DFT results

With optB88-vdW, we obtain for Ba2CuZn (R3m) a conventional cell volume (hexagonal axes) of 443.4 Å³, a number of formula units Z of 3 and a volume per atom of 36.95 Å³. With PET-OMat-S (machine-learned potential), we obtain for MnAu2 (I4/mmm) a unit cell volume of 101.3 Å³ and a number of formula units Z of 2. Calculations on CuSnSb (F-43m) with DFT (PBEsol) yield a unit cell volume of 269.8 Å³ and a number of atoms in the cell of 12. With PBE+U, we obtain for K<sub>2</sub>Ni<sub>2</sub>Nb<sub>4</sub>O<sub>13</sub> (C2/m) a unit cell volume of 596.4 Å³ and a number of formula units Z of 2. Calculations on VCr<sub>3</sub>C<sub>4</sub> (Pmmm) with DFT (PBE) yield a unit cell volume of 69.13 Å³ and a number of formula units Z of 1. With DFT (r2SCAN), we obtain for Hf<sub>2</sub>W<sub>3</sub>Mn (R-3m) a unit cell volume (hexagonal axes) of 307.8 Å³, a number of atoms in the cell of 18 and a volume per atom of 17.10 Å³. Calculations on Cu<sub>2</sub>CdGeS<sub>3</sub>Se (Cm) with PET-OMAD-S (machine-learned potential) yield a volume of the conventional unit cell (16 atoms) of 321.4 Å³ and a volume per atom of 20.09 Å³. With PET-OMat-S (machine-learned potential), we obtain for CuAg<sub>3</sub>In<sub>2</sub> (P1) a volume of the unit cell (Z = 1) of 111.3 Å³. Calculations on HfNbNi2 (C2/m) with DFT (r2SCAN) yield a cell volume of 243.7 Å³ and a number of atoms in the cell of 16. With GFN1-xTB (tight binding), we obtain for Ag<sub>6</sub>Pd (R-3) a unit-cell volume (hexagonal axes) of 387.9 Å³ and a number of atoms in the cell of 21. With DFT (PBEsol), we obtain for Zr<sub>2</sub>TaAu (P4/mmm) a cell volume V of 77.73 Å³, a number of atoms in the cell of 4 and a volume per atom of 19.43 Å³. Calculations on Cd<sub>2</sub>P<sub>2</sub>O<sub>7</sub> (C2/m) with MACE-MPA-0+D3(BJ) (machine-learned potential) yield a cell volume (Z = 2) of 279.9 Å³. With SCAN+rVV10, we obtain for Al₂AgRuTi₂ (P6̄m2) a unit cell volume (Z = 1) of 90.69 Å³ and a volume per atom of 15.11 Å³. Calculations on Si<sub>4</sub>S<sub>7</sub>O (P1) with DFT (PBEsol) yield a cell volume (Z = 1) of 250.3 Å³. With SevenNet-l3i5 (machine-learned potential), we obtain for LaZnAs<sub>2</sub> (P4/nmm) a unit cell volume of 180.7 Å³, a number of atoms in the cell of 8 and a volume per atom of 22.59 Å³. Calculations on SrSnP2S6 (P21) with r2SCAN+rVV10 yield a conventional cell volume (Z = 2) of 465.6 Å³. With DFT (r2SCAN), we obtain for Ba2HfNbO6 (Fm-3m) a unit cell volume of 563.8 Å³ and a number of formula units Z of 4. With hybrid DFT (HSE06), we obtain for Ag2CO3 (P21/m) a cell volume of 164.4 Å³ and a number of formula units Z of 2. With DFT (r2SCAN), we obtain for AgZnSb (C2/m) a unit cell volume of 271.3 Å³, a number of atoms in the cell of 12 and a volume per atom of 22.61 Å³. With MACE-MPA-0 (machine-learned potential), we obtain for C15 ZrCo2 (Fd-3m) a cell volume V (Z = 8) of 333.3 Å³. With DFT (LDA), we obtain for NbSi<sub>7</sub>C<sub>8</sub> (P3m1) a cell volume V (16 atoms) of 169.5 Å³. With PET-MAD-S 1.6 (machine-learned potential), we obtain for YBi<sub>2</sub> (Cmce) a conventional cell volume (Z = 8) of 731.3 Å³. Calculations on Ba<sub>2</sub>SnGe (Amm2) with DFT (r2SCAN) yield a unit-cell volume of 292.6 Å³, a number of formula units Z of 2 and a volume per atom of 36.58 Å³. With r2SCAN+SOC, we obtain for SrPd<sub>2</sub>Pt<sub>2</sub>Ag (Imm2) a cell volume V (Z = 2) of 221.2 Å³.